Ca₄P₆O₁₉ [#2], lithium interstitial (Liᵢ), in the growth that favours it most | r2SCAN with HSE06 band edges (remark: further charges may be stable) | defect formation energy at the valence band maximum (q = +1): -2.78 eV
hexagonal BaAl₂O₄ [#173], nitrogen on the oxygen site (NO), site 6c at 0.18 0.68 0.74, in the growth that favours it most | r2SCAN with HSE06 band edges (remark: further charges may be stable) | defect formation energy at the valence band maximum (q = +3): -0.02 eV | defect formation energy at the valence band maximum (q = +2): -0.01 eV | defect formation energy at the valence band maximum (q = +1): 1.11 eV | defect formation energy at the valence band maximum (q = 0): 2.12 eV | defect formation energy at the valence band maximum (q = -1): 5.04 eV
Zn4BeS5 [I-4m2], interstitial S, in the growth that favours it most | r2SCAN with HSE06 band edges | defect formation energy at the valence band maximum (q = +2): 1.10 eV | defect formation energy at the valence band maximum (q = +1): 1.53 eV | defect formation energy at the valence band maximum (q = 0): 2.64 eV | defect formation energy at the valence band maximum (q = -1): 5.76 eV | defect formation energy at the valence band maximum (q = -2): 9.02 eV
wollastonite (CaSiO3) [P-1], interstitial H, in the growth that favours it most | r2SCAN with HSE06 band edges | defect formation energy at the valence band maximum (q = +1): -2.27 eV | defect formation energy at the valence band maximum (q = 0): 3.18 eV | defect formation energy at the valence band maximum (q = -1): 6.66 eV
sinoite (Si₂ON₂), nitrogen vacancy (VN), in the growth that favours it most | r2SCAN with HSE06 band edges (remark: further charges may be stable) | defect formation energy at the valence band maximum (q = +1): 0.61 eV | defect formation energy at the valence band maximum (q = 0): 3.59 eV | defect formation energy at the valence band maximum (q = -1): 7.32 eV | defect formation energy at the valence band maximum (q = -2): 13.41 eV | defect formation energy at the valence band maximum (q = -3): 20.48 eV
Zr3Sn2Se8 [C2/m], Al on Zr's site, site 2a at 0 0 0, in the growth that favours it most | r2SCAN+rVV10 with HSE06 band edges | defect formation energy at the valence band maximum (q = 0): 0.61 eV | defect formation energy at the valence band maximum (q = -1): 0.61 eV
benitoite-type BaSnSi₃O₉, potassium on the barium site (KBa), in the growth that favours it most | r2SCAN with HSE06 band edges (remark: further charges may be stable) | defect formation energy at the valence band maximum (q = 0): 1.79 eV | defect formation energy at the valence band maximum (q = -1): 3.17 eV
ZnIn₂Se₂S₂ [#1], iron on the zinc site (FeZn), in the growth that favours it most | r2SCAN+rVV10 with HSE06 band edges | defect formation energy at the valence band maximum (q = +1): -0.67 eV | defect formation energy at the valence band maximum (q = 0): 0.18 eV | defect formation energy at the valence band maximum (q = -1): 2.49 eV